DFT results

* bixbyite In2O3 [Ia-3], Mg on In's site next to a vacancy of In: PBE0 (remark: the host may rearrange around Mg_In–v_In(+1)) (+1/0) level relative to the valence band maximum 1.12 eV
* AgIn2SbTe2 [Cmc21], Sr on Ag's site: HSE06 (+1/0) level relative to the valence band maximum 0.47 eV, (+1/0) level's depth below the conduction band minimum 0.00 eV